Within perturbation theory (r2SCAN), Cu1 Pb1 Sc1 Te3 (Cmcm, orthorhombic) (temperature: 600, bands: hse06, carriers: electrons, doping: 19) is found to have an ε_∞ used in AMSET of 16.0.